DFT results

CaPd2H in I4/mmm by r2SCAN → net magnetic moment 0.00 μB/atom
GdLuAl6 in Fm-3m by r2SCAN → shear modulus 69.2 GPa, Young's modulus 163 GPa